- amorphous HfAl2O5, S on O's site: DFT-HSE06 (remark: this method failed its lab check; a learned potential made the glass) site-to-site spread (1σ) of the (+2/+1) transition level above the valence band maximum 0.27 eV, site-to-site spread (1σ) of the (+1/0) transition level above the valence band maximum 0.55 eV, site-to-site spread (1σ) of the (+2/0) transition level above the valence band maximum 0.35 eV
- melt-quenched amorphous aluminum-oxygen (40 at.% Al and 60 at.% O), calcium interstitial (Caᵢ): DFT-HSE06 (remark: this method failed its lab check; a learned potential made the glass; the carrier often lies away from the defect) site-to-site spread (1σ) of the (+2/+1) transition level above the valence band maximum 0.37 eV, site-to-site spread (1σ) of the (+2/0) transition level above the valence band maximum 0.32 eV